Computed values

We ran DFT-r2SCAN on Ag14AlSn (Amm2) and found that its N(E_F) with SOC is 0.25 per eV per atom.
We ran DFT-r2SCAN on Ta5Ir4Au (P4/mmm, no. 123) and found that its N(E_F) with SOC is 0.74 per eV per atom.